{"formula": "monoclinic PdSc₃Si₃", "sg": "C2/m", "xc": "r2SCAN", "small-sphere absorption in water over the 400–700 nm range [μm²/μm³]": 15, "small-sphere absorption in water over the 700–1350 nm range [μm²/μm³]": 7.0}
{"formula": "monoclinic Y₄GeSeS₂", "sg": "P2/m", "xc": "r2SCAN", "small-sphere absorption in water over the 400–700 nm range [μm²/μm³]": 19, "small-sphere absorption in water over the 700–1350 nm range [μm²/μm³]": 19}
{"formula": "orthorhombic Pt₂Pd₁₀La", "sg": "Fmmm", "xc": "r2SCAN", "small-sphere absorption in water over the 400–700 nm range [μm²/μm³]": 16, "small-sphere absorption in water over the 700–1350 nm range [μm²/μm³]": 4.1}
{"formula": "La3Rh2Si3", "sg": "Cmcm", "xc": "r2SCAN", "small-sphere absorption in water over the 400–700 nm range [μm²/μm³]": 14, "small-sphere absorption in water over the 700–1350 nm range [μm²/μm³]": 5.5}
{"formula": "trigonal Au₂V₄CN", "sg": "P3̄m1", "xc": "r2SCAN", "small-sphere absorption in water over the 400–700 nm range [μm²/μm³]": 14, "small-sphere absorption in water over the 700–1350 nm range [μm²/μm³]": 3.9}
{"formula": "Mn2MoGa", "sg": "P4/mmm", "xc": "r2SCAN", "small-sphere absorption in water over the 400–700 nm range [μm²/μm³]": 9.6, "small-sphere absorption in water over the 700–1350 nm range [μm²/μm³]": 5.4}
{"formula": "MnRh3", "sg": "Pm-3m", "xc": "r2SCAN", "small-sphere absorption in water over the 400–700 nm range [μm²/μm³]": 9.7, "small-sphere absorption in water over the 700–1350 nm range [μm²/μm³]": 2.2}
{"formula": "Pd4InSb12", "sg": "Im-3", "xc": "r2SCAN+rVV10", "small-sphere absorption in water over the 400–700 nm range [μm²/μm³]": 12, "small-sphere absorption in water over the 700–1350 nm range [μm²/μm³]": 4.8}
{"formula": "tetragonal CuRh₂Mg", "sg": "P4/mmm", "xc": "r2SCAN", "small-sphere absorption in water over the 400–700 nm range [μm²/μm³]": 18, "small-sphere absorption in water over the 700–1350 nm range [μm²/μm³]": 4.1}
{"formula": "orthorhombic Zn₅Cu₂Ca", "sg": "Immm", "xc": "r2SCAN", "small-sphere absorption in water over the 400–700 nm range [μm²/μm³]": 18, "small-sphere absorption in water over the 700–1350 nm range [μm²/μm³]": 1.7}
{"formula": "orthorhombic NiMg₅Y", "sg": "Cmcm", "xc": "r2SCAN", "small-sphere absorption in water over the 400–700 nm range [μm²/μm³]": 15, "small-sphere absorption in water over the 700–1350 nm range [μm²/μm³]": 3.5}
{"formula": "Y6InTe5", "sg": "C2/m", "xc": "r2SCAN+rVV10", "small-sphere absorption in water over the 400–700 nm range [μm²/μm³]": 21, "small-sphere absorption in water over the 700–1350 nm range [μm²/μm³]": 13}